Simulation summary

Q: What does rMS-RPBEl give for TiFeIrGa (space group F-43m)?
A: The cell volume (Z = 4) is 212.4 Å³.

Q: What does PBEsol give for Ag<sub>2</sub>SnSe<sub>3</sub> (space group Cmc2<sub>1</sub>)?
A: The cell volume (Z = 4) is 646.9 Å³.

Task: estimate the r2SCAN result for In2GaAlSb4 (space group I-42m).
Answer: cell volume (16 atoms) 512.9 Å³ and volume per atom 32.06 Å³

Task: estimate the MACE-MPA-0 (machine-learned potential) result for ordered Ta<sub>2.5</sub>Nb<sub>2.5</sub>Si<sub>3</sub> (space group I-4).
Answer: cell volume 511.3 Å³ and number of atoms in the cell 32